DFT results

r2SCAN predicts that triclinic As8O11 (P1) has a calculated density of 3.93 g/cm3 and a cohesive energy E_c of 4.03 eV atom⁻¹.